Ta4Pt3 (space group P6/mmm) by WC -> cell volume (Z = 1) 116.0 Å³
CuCdCl4·4H2O (space group P-1) by r²SCAN+U+rVV10 -> unit cell volume 220.3 Å³, number of formula units Z 1
Zr10Ga2Cd3In (space group Fmm2) by PBEsol -> unit cell volume (Z = 4) 1324 Å³
In2GaAlSbAs3 (space group Cm) by PBEsol -> conventional cell volume 431.3 Å³, number of formula units Z 2
BaSr3Mg2As4 (space group Cm) by mBEEF -> volume of the unit cell (20 atoms) 600.3 Å³
Cd2Al4S7O (space group R3m) by r²SCAN -> unit-cell volume (hexagonal axes) 760.4 Å³, number of atoms in the cell 42
Mg2Cr(PO4)2 (space group P-1) by r²SCAN+U -> unit cell volume 322.1 Å³, number of atoms in the cell 26
UCuP2 (space group I4/mmm) by r²SCAN -> unit cell volume (16 atoms) 272.8 Å³, volume per atom 17.05 Å³
TaNiP (space group Pnma) by r²SCAN -> unit cell volume 152.9 Å³, number of formula units Z 4, volume per atom 12.74 Å³
half-Heusler YNiBi (space group F-43m) by r²SCAN -> cell volume V (Z = 4) 268.0 Å³
BaAu2Sb2 (space group P21/m) by r²SCAN -> cell volume 267.6 Å³, number of atoms in the cell 10
Mo4AlC2As (space group P-6m2) by MACE-MPA-0 (machine-learned potential) -> cell volume V 104.8 Å³, number of formula units Z 1
CsGdHgS3 (space group Cmcm) by r²SCAN+rVV10 -> volume of the conventional unit cell (24 atoms) 682.1 Å³
Zn3S2Se (space group P3m1) by PET-OMat-S (machine-learned potential) -> unit cell volume (6 atoms) 127.9 Å³
NiPdF4 (space group P21/c) by r²SCAN+U -> volume of the conventional unit cell (Z = 12) 892.8 Å³
MnCu5As (space group P4/mmm) by PBEsol -> volume of the conventional unit cell (7 atoms) 92.87 Å³
Mn2CoSb (space group F-43m) by PBEsol -> unit cell volume 205.5 Å³, number of atoms in the cell 16
Cs2PdC2 (space group P-3m1) by r²SCAN -> cell volume V (5 atoms) 147.3 Å³, volume per atom 29.46 Å³
NiAl3O4(OH)4 (space group P21) by r²SCAN+U -> cell volume 238.4 Å³, number of atoms in the cell 32
KLaNb2O6 (space group P4/mmm) by PBEsol -> volume of the unit cell 128.9 Å³, number of formula units Z 1, volume per atom 12.89 Å³
TbB12 (space group Fm-3m) by r²SCAN -> unit cell volume (52 atoms) 417.2 Å³
monosilane (SiH4) (space group I-43m) by LDA -> volume of the unit cell (10 atoms) 105.9 Å³, volume per atom 10.59 Å³
Sr2Co2CP2 (space group C2/m) by r²SCAN -> conventional cell volume (Z = 2) 243.7 Å³
Al2CTe (space group P-4m2) by PBEsol -> volume of the unit cell (Z = 1) 74.54 Å³, volume per atom 18.64 Å³
Ge2SeI2 (space group R-3m) by r²SCAN+rVV10 -> unit cell volume (hexagonal axes, 15 atoms) 443.7 Å³, volume per atom 29.58 Å³
ZrTiMn4 (space group F-43m) by PET-OMat-S (machine-learned potential) -> conventional cell volume (24 atoms) 324.6 Å³
LaSc3Al8 (space group R3m) by r²SCAN -> conventional cell volume (hexagonal axes) 690.8 Å³, number of atoms in the cell 36
NaMn3O6 (space group C2/m) by MACE-MPA-0 (machine-learned potential) -> unit cell volume 260.9 Å³, number of atoms in the cell 20, volume per atom 13.05 Å³
LiZrRuBi (space group F-43m) by LDA -> conventional cell volume (16 atoms) 267.5 Å³
FeCl2F6 (space group R-3) by rev-vdW-DF2 -> cell volume V (hexagonal axes) 402.8 Å³, number of formula units Z 3
magnesium antimonide (Mg3Sb2) (space group R-3c) by r²SCAN+rVV10 -> volume of the conventional unit cell (hexagonal axes, 30 atoms) 815.4 Å³
InSn3Te4 (space group P4/mmm) by r²SCAN -> volume of the unit cell (Z = 1) 254.7 Å³